Computed values

EuLiBS3 (Pnma) by r2SCAN meta-GGA → me* 1.10 mₑ
InIrMg (Fddd) by r2SCAN meta-GGA → optical absorption per unit volume of a small spherical particle in water between 400 and 700 nm 21 μm²/μm³, optical absorption per unit volume of a small spherical particle in water between 700 and 1350 nm 8.3 μm²/μm³
Ir5TiMg2B2 (P4/mbm), holes by r2SCAN with spin–orbit coupling (remark: The undoped crystal's own electrons and holes change the coefficient by 10 μV/K or more up to 10²¹ per cm³ at 300 K, up to 10²¹ at 600 K and up to 10²¹ at 900 K, and the second set's often at heavier doping and lower temperature too. Those values hang on the overlap, and on giving electrons and holes the same relaxation time. r2SCAN can close a real gap) → peak relaxation-time-normalized power factor at 300 K 0.73 ×10¹⁰ W/(m K² s), peak relaxation-time-normalized power factor at 600 K 2.5 ×10¹⁰ W/(m K² s), peak relaxation-time-normalized power factor at 900 K 5.9 ×10¹⁰ W/(m K² s)
YLaSe3 (Pnma) by r2SCAN meta-GGA → shear modulus of elasticity 32 GPa, E 82 GPa
MgAl (P4/mmm) by r2SCAN meta-GGA → real part of the relative permittivity at 633 nm -35, optical dielectric constant (imaginary part, 633 nm) 42
In2Al4O9 (P-3c1) by r2SCAN meta-GGA → volume per atom 9.8 Å^3/atom
GaBe2Th3Si4 (P-3m1) by r2SCAN meta-GGA → net spin moment 0.00 μ_B/atom
Tl3RbCs2I6 (C2/m) by r2SCAN+rVV10 → mean net atomic charge of Cs from Bader analysis 0.80 e, mean net atomic charge of Rb from Bader analysis 0.82 e, mean net atomic charge of Tl from Bader analysis 0.61 e, mean net atomic charge of I from Bader analysis -0.71 e